Simulation summary

When 1T-GeTe2 is calculated with r²SCAN+rVV10, the cell volume V is 85.05 Å³ and the number of formula units Z is 1.